First-principles data

Compound & Space group & Case & Method & Remark & Result \\
\hline
YAuO (100) & P4/nmm & 7.6 Å thin film & HISS+SOC & - & computed band gap 0.75 eV \\
MgTaNi4 & F-43m & - & DFT (r2SCAN) & - & wavelength (dip in reflectance) 560 nm; reflectance (dip in reflectance) 51 % \\
Sc$_{6}$Pd$_{5}$Cu & Immm & - & DFT (r2SCAN) & - & bulk modulus 117 GPa \\
Ru$_{2}$Co$_{3}$Cu$_{5}$ & P$\bar{6}$m2 & Ag incorporated on the Cu sublattice (site 1 of 3), 20% Ag substitution & TM & - & density of states within about 0.4 eV of the Fermi level 0.743 states/eV per atom; spin polarisation near the Fermi level -11.25 %; net spin moment of the cell 4.272 μB; largest spin moment on one atom 1.536 μB \\
Sr(BH$_{4}$)$_{2}$ & Pbcn & - & DFT (r2SCAN) & - & electron Frohlich coupling 5.05; electron polaron binding 188 meV; electron polaron mass 4.2 m_e; hole Frohlich coupling 5.86; mean longitudinal polar phonon 35 meV \\
Cs$_{3}$Ce$_{3}$MnS$_{8}$ & R$\bar{3}$m & - & r2SCAN+rVV10 & - & electrons per atom (filled shells, Cs 5p) 6.0; band centre from the Fermi level (filled shells, Cs 5p) -8.92 eV; electrons per atom (filled shells, Ce 5d) 2.0; electrons per atom (filled shells, Ce 4f) 1.0; band centre from the Fermi level (filled shells, Ce 4f) -1.18 eV; electrons per atom (filled shells, Mn 3d) 5.3 \\
C2H6BaN8O4 & C2/c & holes & HSE06 with spin–orbit coupling & The holes are so heavy that they may hop rather than move in bands, which the calculation assumes & highest power factor over relaxation time (300 K) 8.0 ×10¹⁰ W/(m K² s); highest power factor over relaxation time (600 K) 9.8 ×10¹⁰ W/(m K² s); highest power factor over relaxation time (900 K) 10 ×10¹⁰ W/(m K² s) \\
non-crystalline O$_{60}$Al$_{40}$ & - & C in an interstitial position, mean of the individual site values & hybrid DFT (HSE06) & this method missed its lab check; a learned potential made the glass; only 1 of 6 sites gave a value & vertical level above valence band (charge +2 to +3) -1.38 eV; vertical level below conduction band (charge +2 to +3) 6.81 eV \\